{"compound": "orthorhombic Ca2NiAlO5", "space_group": "#46", "method": "r2SCAN", "cell volume V [Å³]": 412.6, "number of formula units Z": 4}
{"compound": "CdI2-type MgI2", "space_group": "P-3m1", "method": "vdW-DF-cx", "cell volume V [Å³]": 102.2, "number of formula units Z": 1, "volume per atom [Å³]": 34.08}
{"compound": "cubic ordered InSb0.125As0.875", "space_group": "#216", "method": "r2SCAN", "cell volume V (64 atoms) [Å³]": 1876, "volume per atom [Å³]": 29.32}
{"compound": "HfNb3Ge4", "space_group": "Pmmn", "method": "MACE-MPA-0 (machine-learned potential)", "cell volume V (16 atoms) [Å³]": 277.8, "volume per atom [Å³]": 17.36}
{"compound": "monoclinic HfTaPd10", "space_group": "#12", "method": "vdW-DF-cx", "cell volume V (24 atoms) [Å³]": 363.5, "volume per atom [Å³]": 15.15}
{"compound": "rhombohedral IrAl4", "space_group": "#166", "method": "optPBE-vdW", "cell volume V (hexagonal axes) [Å³]": 238.6, "number of atoms in the cell": 15}
{"compound": "tetragonal Cu3ZnGa2", "space_group": "#123", "method": "HSE06", "cell volume V [Å³]": 80.85, "number of atoms in the cell": 6}
{"compound": "tetragonal BaPbTi2O6", "space_group": "#107", "method": "PET-OMat-S+D3(BJ) (machine-learned potential)", "cell volume V (Z = 2) [Å³]": 259.7}
{"compound": "rhombohedral LaAuS2", "space_group": "#166", "method": "r2SCAN", "cell volume V (hexagonal axes, Z = 3) [Å³]": 373.2}
{"compound": "rhombohedral CsLi2Sb", "space_group": "#166", "method": "LDA", "cell volume V (hexagonal axes, 12 atoms) [Å³]": 357.4}
{"compound": "tetragonal Pd3ZnIn2", "space_group": "#123", "method": "PBEsol", "cell volume V [Å³]": 95.91, "number of formula units Z": 1, "volume per atom [Å³]": 15.98}
{"compound": "Nb2Mn3Au", "space_group": "P63/mmc", "method": "PBEsol", "cell volume V (12 atoms) [Å³]": 165.2}